- Fe10 Ni7 O24 in C2/m: r2SCAN decomposition energy (negative if stable) 19 meV/atom, electronic density of states at the Fermi level N(E_F) 0.10 per eV per atom
- Cu1 Te2 Y1 in P3m1: r2SCAN+rVV10 (remark: with spin-orbit coupling) decomposition energy (negative if stable) 31 meV/atom